First-principles data

With HSE06, we obtain for CsPbBr3 (space group Cmcm) a unit cell volume of 797.3 Å³, a number of formula units Z of 4 and a volume per atom of 39.87 Å³.
Calculations on cubic perovskite BaRuO3 (space group Pm-3m) with PBEsol (remark: doubtful) yield a unit cell volume of 63.09 Å³ and a number of atoms in the cell of 5.